formula & symmetry & functional & result \\
\hline
EuUO3 & Pnma & DFT-r2SCAN & volume of the conventional unit cell (20 atoms) 315.4 Å³ \\
ZrPSe & Immm & DFT-r2SCAN & unit-cell volume (12 atoms) 232.6 Å³ \\
ScAlP2 & P3m1 & PET-OMat-S (machine-learned potential) & unit cell volume 94.02 Å³; number of formula units Z 1 \\
SrLaGa4 & P6/mmm & DFT-r2SCAN & unit-cell volume (Z = 1) 148.7 Å³; volume per atom 24.78 Å³ \\
VMn2 & I4/mmm & BEEF-vdW & conventional cell volume (6 atoms) 69.37 Å³ \\
FeSi-type RuSi & P213 & r2SCAN+rVV10 & conventional cell volume 103.4 Å³; number of formula units Z 4 \\
Y3ZrPt12 & P4/mmm & DFT-r2SCAN & unit-cell volume 271.0 Å³; number of atoms in the cell 16 \\
Ba2FePbN6 & P4/mmm & DFT-PBEsol & volume of the unit cell 146.2 Å³; number of formula units Z 1 \\
half-Heusler HfCoBi & - & r2SCAN+rVV10 & conventional cell volume (Z = 4) 229.6 Å³; volume per atom 19.13 Å³ \\
Al2MoO6 & P42/mnm & r2SCANh & cell volume V 171.0 Å³; number of atoms in the cell 18; volume per atom 9.500 Å³ \\
Zr2TaBC2 & C2/m & DFT-r2SCAN & unit-cell volume 301.7 Å³; number of atoms in the cell 24 \\
Cu2Si & Fm-3m & DFT-r2SCAN & cell volume V 164.6 Å³; number of formula units Z 4 \\